{"formula": "rock-salt MgSe", "sg": "Fm-3m", "case": "electrons", "xc": "PBEsol on HSE06 bands", "total density-of-states effective mass at 300 K [m_0]": 0.62, "effective density of states (300 K) [×10¹⁹ per cm³]": 1.2, "S (model, 1e18 cm⁻³, 300 K) [uV/K]": -380, "modeled maximum power factor at 300 K [μW/(cm K²)]": 9.0, "high-frequency dielectric constant": 6.00, "total dielectric constant (electronic + ionic)": 18.0}